Q: What does HSE06 hybrid DFT give for Fe₂Zn₂Ge in P3̄m1?
A: The volume of the unit cell is 77.50 Å³, the number of formula units Z is 1 and the volume per atom is 15.50 Å³.